Computed values

Crystal  Symmetry  Functional  Result
ScBN2  P-6m2, hexagonal  rev-vdW-DF2  cell volume V 56.77 Å³; number of formula units Z 1
HfTi2Ga  Cmcm, orthorhombic  r2SCAN meta-GGA  unit cell volume 288.0 Å³; number of atoms in the cell 16; volume per atom 18.00 Å³
Pb4H8N2S2  C2/c  r2SCAN+rVV10  cell volume V 1032 Å³; number of atoms in the cell 64
Mg4HfGeO8  F-43m, cubic  revTPSS  unit cell volume (Z = 4) 606.8 Å³
WPt4  I4/m, tetragonal  EAM (force field)  unit cell volume 156.6 Å³; number of formula units Z 2
L21 VNi2Al  -  r2SCAN+rVV10  cell volume (16 atoms) 188.6 Å³
Ag2RhSiSe5  P21/m  r2SCAN+rVV10  cell volume V 842.0 Å³; number of formula units Z 4
Zn4S3Te  Amm2  DFT (PBEsol)  volume of the unit cell 340.8 Å³; number of formula units Z 2
InGaAlP3  Imm2, orthorhombic  GFN1-xTB (tight binding)  unit cell volume (Z = 2) 277.6 Å³; volume per atom 23.14 Å³
GeSbS3  R-3, rhombohedral  HSE06+D3(BJ)  unit cell volume (hexagonal axes) 676.9 Å³; number of formula units Z 6; volume per atom 22.56 Å³
KBr2Cl  P213, cubic  r2SCAN meta-GGA  unit cell volume 526.2 Å³; number of atoms in the cell 16
Ag2MoTe4  P-42m, tetragonal  rev-vdW-DF2  unit-cell volume (Z = 1) 221.8 Å³